First-principles data

FeIn2PuO8 (Cmmm) by r2SCAN+U -> number of 3d electrons per iron atom in filled states 5.6, iron 3d band centre (filled states only, valence band top at zero) -5.61 eV, number of 5s electrons per indium atom in filled states 0.5, indium 5s band centre (filled states only, valence band top at zero) -4.98 eV, number of 5p electrons per indium atom in filled states 0.6, indium 5p band centre (filled states only, valence band top at zero) -3.32 eV
In2ZnGeN4 (I-42m) by DFT-r2SCAN -> u_rms,∥c(Zn, 298 K) 0.078 Å, 298 K rms displacement ⟨u_⊥c²⟩^(1/2) of zinc atoms 0.076 Å, u_rms,∥c(In, 298 K) 0.068 Å, 298 K rms displacement ⟨u_⊥c²⟩^(1/2) of indium atoms 0.067 Å, u_rms,∥c(Ge, 298 K) 0.057 Å, 298 K rms displacement ⟨u_⊥c²⟩^(1/2) of germanium atoms 0.060 Å
InSb2Te4 (R-3m) by PBEsol with spin–orbit coupling -> electrical resistivity along the a axis at 300 K 80 micro-ohm cm, electrical resistivity along the c axis at 300 K 60 micro-ohm cm
FeSr2N2 (P-1) by DFT-r2SCAN -> volume magnetization μ0M 0.050 T
Ac2YTl3Se6 (C2/m) by r2SCAN+rVV10 -> mean Bader atomic volume of thallium 32.4 Å3, mean Bader atomic volume of yttrium 15.7 Å3, mean Bader atomic volume of actinium 25.8 Å3, mean Bader atomic volume of selenium 36.7 Å3
Pb4SeS2Te (Cmmm) by MACE-MPA-0 (machine-learned potential) (remark: doubtful: the cell and its end members may not have kept one structure) -> enthalpy of mixing ΔH_mix from the Cmmm end members Pb4Se3Te and Pb4S3Te 15.37 meV atom⁻¹
HfMgAs2 (R-3m) by the RPA on formation and cohesion (on r2SCAN's orbitals) -> cohesive energy in the random-phase approximation 4.19 eV atom⁻¹
AgYS2 (P2/m) by DFT-r2SCAN -> ΔE_hull 13 meV atom⁻¹, cohesive energy per atom 4.78 eV atom⁻¹, D_calc 4.64 g/cm3
Ni4YP2 (P42/mnm) by PBEsol+DMFT -> maximum dynamically screened moment of a d shell in the paramagnetic state 0.087 μ_B, maximum instantaneous local moment of a d shell 1.007 μ_B, QP mass enhancement 1.363
AgRa2F8 (Immm) by DFT-r2SCAN -> net magnetization 0.00 μ_B/atom
BeCdSi2P4 (I-4), Be vacancy, in the growth that favours it most by r2SCAN with HSE06 band edges (remark: further charges may be stable) -> formation energy with the Fermi level at midgap 1.39 eV
HgRb2Cs2Sb2 (R-3m), under biaxial strain of -2% in the (0001) plane by DFT-r2SCAN -> mh* (harmonic average over directions) 1.252 m_0, E_strain 3.208 meV atom⁻¹, mean in-plane normal stress in the tension-positive convention -0.477 GPa
K2TeSOF4 (Cm) by DFT-r2SCAN -> softest optical mode frequency at q = 0 (negative if unstable) 51.23 cm⁻¹, direction-averaged optical dielectric constant 2.332, direction-averaged n(0) 1.527
Zn3Pt2Sc4 (P-3m1) by DFT-r2SCAN -> Drude plasma frequency 2.72 eV, r.m.s. Fermi speed 2.88 ×10⁵ m/s, ρλ 20.4 ×10⁻¹⁶ Ω m², minimum plasma frequency 2.36 eV, ωp,max 2.89 eV, best-axis ρλ 19.1 ×10⁻¹⁶ Ω m²
Ba3In2O5Se (P4/mmm), P substituting for Se, 1 in 4 by DFT-r2SCAN -> total spin magnetic moment of the cell 1 μ_B
ZnHgS2 (Pna21) by DFT-r2SCAN -> effective mass of holes in the a direction 0.87 m_0, effective mass of holes in the b direction 0.93 m_0, effective mass of holes in the c direction 1.4 m_0
CuNi3 (Fmmm) by DFT-HSE06 -> net magnetization 0.61 μ_B/atom
lanthanum hafnium oxide (C2/m) by DFT-PBEsol -> electron effective mass m* 0.52 m_0
TiCaTeO6 (P312) by DFT-r2SCAN -> stiffness matrix element C11 254 GPa, stiffness matrix element C12 123 GPa, stiffness matrix element C13 58.2 GPa, stiffness matrix element C33 119 GPa, stiffness matrix element C44 45.8 GPa, stiffness matrix element C15 -15.0 GPa
Pd6ZrSi4 (P-6m2) by DFT-r2SCAN -> unscreened Drude plasma energy 2.93 eV, lowest principal unscreened plasma frequency 2.62 eV, lowest plasmon frequency 18.20 eV, solar absorptance αs (opaque) 48 %, luminous transmittance of a 10 nm thick film 25 %, hyperbolic window width 0.00 eV
(11-20) CuIrNi2Sc4 surface (R-3m), outermost layer CuIrNi2Sc4, subsurface CuIrNi2Sc4 by DFT-r2SCAN -> work function φ 3.62 eV
NaSi3BO8 (P-1), holes by r2SCAN with spin–orbit coupling (remark: The holes are so heavy that they may hop rather than move in bands, which the calculation assumes) -> absolute Seebeck coefficient S(T = 900 K) at doping level N = 1e+18 cm⁻³ 845 μV K⁻¹, absolute Seebeck coefficient S(T = 900 K) at doping level N = 1e+19 cm⁻³ 646 μV K⁻¹, absolute Seebeck coefficient S(T = 900 K) at doping level N = 1e+20 cm⁻³ 448 μV K⁻¹, absolute Seebeck coefficient S(T = 900 K) at doping level N = 1e+21 cm⁻³ 253 μV K⁻¹
AuCu3-type Pb3La by DFT-r2SCAN -> unscreened Drude plasma energy 6.57 eV, lowest plasmon frequency 12.63 eV, localized surface plasmon resonance quality factor −ε1/ε2 at 633 nm 0.77, solar absorptance αs (opaque) 27 %, luminous transmittance of a 10 nm thick film 21 %, mean ε2 over 800–2500 nm (interband only, no Drude term) 43
AlMnSi (I4mm) by r2SCAN with spin–orbit coupling (remark: The undoped crystal's own electrons and holes change the coefficient by 10 μV/K or more up to 10¹⁸ per cm³ at 600 K and up to 10¹⁹ at 900 K, and the second set's often at heavier doping and lower temperature too. Those values, of which some even have their sign reversed, hang on the gap, and on giving electrons and holes the same relaxation time. HSE06 gives these bands a gap of 2.00 eV) -> σa/τ (undoped, 600 K) 0.0059 ×10¹⁸ per Ω m s, σa/τ (undoped, 900 K) 0.16 ×10¹⁸ per Ω m s, c-axis electrical conductivity per relaxation time σ/τ of the undoped material at 600 K 0.0038 ×10¹⁸ per Ω m s, c-axis electrical conductivity per relaxation time σ/τ of the undoped material at 900 K 0.12 ×10¹⁸ per Ω m s
Ni2CuPtFe (Pm), Pm chemical order, 47% hetero-pairs by DFT-PBEsol -> N(E) within ~0.4 eV of EF 1.165 states/eV per atom, spin polarization near EF -42.95 %, largest local magnetic moment (spin contribution) 2.706 μ_B
(010) alpha-zinc metaphosphate surface, outermost layer 2 O, subsurface Zn, from the bulk band edges by DFT-r2SCAN -> conduction band minimum below the vacuum level 4.44 eV
Zn4CaS5 (I-4m2) by DFT-r2SCAN -> mh* (harmonic average over directions) 0.870 m_0
VNbB2 (Amm2) by DFT-r2SCAN -> bulk elastic modulus 275 GPa
NaK2AsSeS3 (Cm) by a learned potential, harmonic, on a structure that the potential relaxed and DFT didn't -> lowest zone-center optical phonon frequency (MLIP, imaginary shown as negative) 71 cm⁻¹, ω_max(Γ) (MLIP, no LO-TO splitting) 419 cm⁻¹, phonon ω_min over cell-doubling q (ML potential, < 0 if imaginary) -13 cm⁻¹, MLIP maximum phonon frequency 438 cm⁻¹
amorphous Sm0.7Si0.3O1.65 on GaN by r2SCAN with hybrid band edges (remark: a learned potential made the glass; this method failed a lab check: barrier for electrons; 4f levels left out) -> conduction band offset (barrier for electrons) 1.751 eV
PtNi4Hf (F-43m) by DFT-HSE06 -> formation energy from the elements -0.45 eV atom⁻¹
V10FeCo (I4/mmm) by SevenNet-0 (machine-learned potential) -> average volume per atom 12.9 Å³/atom